Computed values

tetragonal CaC2 (calcium carbide) (I4/mmm) | rev-vdW-DF2 | ΔHf -0.08 eV per atom [expt.: formation enthalpy = -62.7 kJ/mol, or -0.217 eV/atom (298 K)]